Computed values

Within PET-OMat-S (machine-learned potential), Ta2Nb6Co (space group Immm) is found to have a cell volume V (Z = 2) of 314.1 Å³ and a volume per atom of 17.45 Å³.

In₂₆AgAs₂₆I (space group F4̄3m) was studied in HSEsol, where its unit cell volume equals 6037 Å³ and its number of atoms in the cell equals 216.